DFT results

| formula | symmetry | method | total magnetic moment per atom [μB/atom] |
|---|---|---|---|
| LiBe4AlN4 | P-3m1 | DFT-r2SCAN | 0.00 |
| rhombohedral K4ZnP2 | R-3m | LAK | 0.00 |